| Formula | Space group | Theory | Modulus of rigidity (G) [GPa] | Young modulus [GPa] |
|---|---|---|---|---|
| Ba2Ru3O8 | C2/m | r²SCAN | 31 | 86 |